Calculated properties

LiBaRh2As2 [P-3m1]
functional: r2SCAN
plasma frequency: 4.47 eV
rms Fermi velocity: 5.85 ×10⁵ m/s
resistivity times mean free path: 14.8 ×10⁻¹⁶ Ω m²
lowest plasma frequency: 3.37 eV
highest plasma frequency: 4.93 eV
resistivity times mean free path along best axis: 12.6 ×10⁻¹⁶ Ω m²